Compound, Space group, System, Functional, Remark, Result
CaLaCuTe3, Cmcm, "Hg substituting for Cu, 1 in 6", r²SCAN+D4, doubtful, substitutional energy 1.11 eV
Ru3MnY2, R-3m, -, r²SCAN, -, volumetric mass density 8.32 g/cm3